Computed values

PBE run on Mg1 Ru1 Sn4 (space group No. 140) finished: volume of the conventional unit cell = 534.4 Å³, number of formula units Z = 4
vdW-DF-cx run on Ge1 Mo1 Si3 W1 (space group No. 123) finished: cell volume = 166.0 Å³, number of formula units Z = 2, volume per atom = 13.83 Å³
r2SCAN run on Ga4 Ti2 Zr1 (space group No. 139) finished: volume of the unit cell (Z = 2) = 231.6 Å³
PBEsol run on Al3 As1 Bi3 In1 (space group No. 8) finished: volume of the unit cell (16 atoms) = 491.7 Å³
r2SCAN run on Rh1 Sc6 Te2 (space group No. 189) finished: volume of the conventional unit cell = 198.4 Å³, number of formula units Z = 1, volume per atom = 22.04 Å³
PET-MAD-S 1.6+D3(BJ) (machine-learned potential) run on In2 Po5 (space group No. 12) finished: unit cell volume = 507.7 Å³, number of formula units Z = 2, volume per atom = 36.26 Å³
r2SCAN+rVV10 run on Ba1 P3 Th2 (space group No. 164) finished: conventional cell volume = 167.8 Å³, number of formula units Z = 1
PET-OMat-S (machine-learned potential) run on Cd3 Co1 Ni2 (space group No. 123) finished: unit-cell volume = 91.23 Å³, number of atoms in the cell = 6, volume per atom = 15.20 Å³
rVV10 run on ZrSnS3Se (space group Cm) finished: unit cell volume (12 atoms) = 294.1 Å³
r2SCAN+rVV10 run on As2 Ca1 La2 Te1 (space group No. 156) finished: unit cell volume (Z = 1) = 182.2 Å³, volume per atom = 30.36 Å³
r2SCAN run on Ge1 In2 N4 Zn1 (space group No. 121) finished: volume of the unit cell (16 atoms) = 214.6 Å³
SevenNet-l3i5 (machine-learned potential) run on Ge1 Pd2 (space group No. 194) finished: unit cell volume (6 atoms) = 92.44 Å³, volume per atom = 15.41 Å³
r2SCAN+SOC run on Ca2 Cl3 Cs2 F1 H2 (space group No. 63) finished: unit cell volume = 1024 Å³, number of atoms in the cell = 40
r2SCAN run on La2 N2 O3 Sc2 (space group No. 8) finished: volume of the conventional unit cell (18 atoms) = 284.0 Å³
r2SCAN run on Hg1 Pb3 Te4 (space group No. 221) finished: unit cell volume (Z = 1) = 266.8 Å³
rev-vdW-DF2 run on Hf1 P2 Sc1 (space group No. 123) finished: volume of the unit cell (4 atoms) = 71.89 Å³, volume per atom = 17.97 Å³